Q: What does r2SCAN with the coupling to phonons give for InSb2Te4 in R-3m?
A: The Sommerfeld coefficient γ in r2SCAN is 15.74 mJ/(mol K²).

Q: What does r2SCAN with the coupling to phonons give for SnNb4C2 in Cmcm?
A: The Sommerfeld coefficient γ in r2SCAN is 15.33 mJ/(mol K²).

Task: estimate the r2SCAN with the coupling to phonons result for AlYC in Cmcm.
Answer: Sommerfeld coefficient γ in r2SCAN 1.01 mJ/(mol K²)

Task: estimate the r2SCAN with the coupling to phonons result for Zn5Ru in Immm.
Answer: Sommerfeld coefficient γ in r2SCAN 5.70 mJ/(mol K²)

Task: estimate the r2SCAN with the coupling to phonons result for Hf2AlC MAX phase in P63/mmc.
Answer: Sommerfeld coefficient γ in r2SCAN 3.18 mJ/(mol K²)

Task: estimate the r2SCAN with the coupling to phonons result for Mo7Ti in P4/mmm.
Answer: Sommerfeld coefficient γ in r2SCAN 11.60 mJ/(mol K²)